First-principles data

Calculations on monoclinic Ag₂ZnF₈ (space group No. 14) with r²SCAN yield a rms displacement along one axis at 0 K (Ag) of 0.040 Å, a rms displacement along one axis at 0 K (Zn) of 0.045 Å and a rms displacement along one axis at 0 K (F) of 0.069 Å.
Calculations on CaSF (space group Cmce) with r²SCAN yield a rms displacement along one axis at 0 K (Ca) of 0.050 Å, a rms displacement along one axis at 0 K (S) of 0.054 Å and a rms displacement along one axis at 0 K (F) of 0.064 Å.
With r²SCAN, we obtain for monoclinic Na₅AmO₆ (space group No. 12) a rms displacement along one axis at 0 K (Na) of 0.065 Å, a rms displacement along one axis at 0 K (Am) of 0.026 Å and a rms displacement along one axis at 0 K (O) of 0.057 Å.
With r2SCAN+U, we obtain for orthorhombic V₂O₃ (vanadium sesquioxide) (space group No. 45) a rms displacement along one axis at 0 K (V) of 0.037 Å and a rms displacement along one axis at 0 K (O) of 0.051 Å.